DFT results

Ge$_{4}$Hf$_{3}$Rh$_{4}$Ti (Pm) was studied in r2SCAN+SOC, where its density of states within about 0.4 eV of the Fermi energy equals 0.615 states/eV per atom.